According to r²SCAN, cubic MgCu4Au (space group F-43m) has a density of states at the Fermi energy including spin-orbit interaction of 0.32 per eV per atom.
At the r²SCAN level, rhombohedral SrMgAu2 (space group R-3m) shows a density of states at the Fermi energy including spin-orbit interaction of 0.45 per eV per atom.
At the r2SCAN+rVV10 level, tetragonal La2Pd2Te (space group P4/mbm) shows a density of states at the Fermi energy including spin-orbit interaction of 0.31 per eV per atom.
At the r²SCAN level, orthorhombic Zr2RhIr (space group Cmcm) shows a density of states at the Fermi energy including spin-orbit interaction of 0.38 per eV per atom and a SOC-corrected cohesive energy of 6.64 eV atom⁻¹.
According to r²SCAN, monoclinic PtIn3Ga (space group C2/m) has a density of states at the Fermi energy including spin-orbit interaction of 0.37 per eV per atom.
According to r²SCAN, orthorhombic LaPtAl2 (space group Cmcm) has a density of states at the Fermi energy including spin-orbit interaction of 0.39 per eV per atom and a SOC-corrected cohesive energy of 5.06 eV atom⁻¹.
According to r²SCAN, tetragonal BaMgInSn2 (space group I-4m2) has a density of states at the Fermi energy including spin-orbit interaction of 0.37 per eV per atom.
According to r2SCAN+rVV10, Cs2Hg2GeBr4 (space group I4/mmm) has a density of states at the Fermi energy including spin-orbit interaction of 0.003 per eV per atom.